Calculations on Ni5CdB4 [C2/m] with r²SCAN yield a unit cell volume (40 atoms) of 370.0 Å³.
With GGA-PBEsol, we obtain for tetragonal intermetallic Ti3WAl2 [P4/mmm, #123] a unit cell volume (6 atoms) of 94.80 Å³ and a volume per atom of 15.80 Å³.
With GGA-PBEsol, we obtain for hexagonal CaCdAsBr [P-6m2, #187] a unit cell volume (Z = 1) of 119.6 Å³.
Calculations on orthorhombic GaAl5AsP5 [Pmm2, #25] with LDA yield a unit cell volume (Z = 1) of 243.9 Å³.
Calculations on Bi2O2Te [I4/mmm] with GGA-PBE yield a unit cell volume of 208.4 Å³ and a number of formula units Z of 2.
Calculations on hexagonal WMo3N4 (tungsten molybdenum nitride) [P63mc, #186] with PET-MAD-S 1.6 (machine-learned potential) yield a unit cell volume of 160.9 Å³, a number of formula units Z of 2 and a volume per atom of 10.05 Å³.
With r²SCAN, we obtain for Na2Zr9C6O6 [C2/m] a unit cell volume of 615.0 Å³ and a number of formula units Z of 2.
With r²SCAN, we obtain for monoclinic ZrSnO4 (zirconium tin oxide) [P2/c, #13] a unit cell volume (Z = 2) of 146.8 Å³.
Calculations on tetragonal GeScInTe4 [I-4m2, #119] with GGA-PBE yield a unit cell volume of 431.6 Å³ and a number of atoms in the cell of 14.
Calculations on Zn4Se3S [P-43m] with GGA-PBEsol yield a unit cell volume (8 atoms) of 172.7 Å³.
Calculations on HfZrTa2O8 [Pm] with SevenNet-0 (machine-learned potential) yield a unit cell volume of 139.1 Å³ and a number of atoms in the cell of 12.
With GGA-PBEsol, we obtain for YZrCoNiAl [Pmm2] a unit cell volume (10 atoms) of 167.3 Å³.
Calculations on cadmoindite (CdIn2S4) with r²SCAN yield a unit cell volume of 1299 Å³, a number of atoms in the cell of 56 and a volume per atom of 23.20 Å³.
With rMS-RPBEl, we obtain for orthorhombic ordered Ba0.5Sr0.5S0.25Se0.75 [Pmmm, #47] a unit cell volume (8 atoms) of 273.5 Å³.
With r2SCAN+U, we obtain for orthorhombic NaFeF4 (sodium iron fluoride) [Fdd2, #43] a unit cell volume of 594.7 Å³ and a number of atoms in the cell of 48.
Calculations on hexagonal TiBC [P63/mmc, #194] with PET-OMat-S (machine-learned potential) yield a unit cell volume of 48.63 Å³ and a number of atoms in the cell of 6.
Calculations on tetragonal Rb2CdGeSe4 [I-4, #82] with GGA-PBEsol yield a unit cell volume of 503.7 Å³, a number of formula units Z of 2 and a volume per atom of 31.48 Å³.
With mBEEF, we obtain for NaMgTlF4 [I4mm] a unit cell volume of 219.0 Å³ and a number of formula units Z of 2.
With r²SCAN, we obtain for orthorhombic TaNbO5 (tantalum niobium oxide) [Pmm2, #25] a unit cell volume (Z = 2) of 195.0 Å³.
With HSE, we obtain for trigonal KAcFeH6 (potassium actinium iron hydride) [P3m1, #156] a unit cell volume of 102.3 Å³ and a number of formula units Z of 1.
With LDA, we obtain for SnPb3SSe2Te [Pmmm] a unit cell volume of 217.7 Å³ and a number of atoms in the cell of 8.
Calculations on hexagonal NiPdGe (nickel palladium germanide) [P-62m, #189] with MACE-MPA-0 (machine-learned potential) yield a unit cell volume (9 atoms) of 124.4 Å³.
Calculations on orthorhombic ZrPbSi3Ge5 [Imm2, #44] with r²SCAN yield a unit cell volume (Z = 2) of 493.5 Å³.
Calculations on orthorhombic LaGaO3 [Pnma, #62] with HSE yield a unit cell volume (Z = 4) of 236.0 Å³.
Calculations on C14 CaMg2 with GGA-PBE yield a unit cell volume (Z = 4) of 339.0 Å³ and a volume per atom of 28.25 Å³.
With r²SCAN, we obtain for orthorhombic Sc2TiSi (scandium titanium silicide) [Pbcm, #57] a unit cell volume (Z = 16) of 1281 Å³.
Calculations on YCuS2 [Cm] with HSE yield a unit cell volume (Z = 2) of 164.6 Å³.
Calculations on monoclinic Tl4ZnNb2O8 (thallium zinc niobium oxide) [C2/m, #12] with HSE yield a unit cell volume of 1903 Å³, a number of atoms in the cell of 90 and a volume per atom of 21.14 Å³.
With r2SCAN+rVV10, we obtain for Pd5Te8Se2 [Cm] a unit cell volume (30 atoms) of 705.9 Å³.
With r²SCAN, we obtain for orthorhombic BaZnOS [Cmcm, #63] a unit cell volume (16 atoms) of 312.5 Å³ and a volume per atom of 19.53 Å³.
Calculations on trigonal In6Te2Se3S [P3m1, #156] with r2SCAN+D3(BJ) yield a unit cell volume of 371.8 Å³ and a number of atoms in the cell of 12.
With Stillinger-Weber (force field), we obtain for monoclinic Cd6Te5Se [Cm, #8] a unit cell volume of 788.9 Å³ and a number of formula units Z of 2.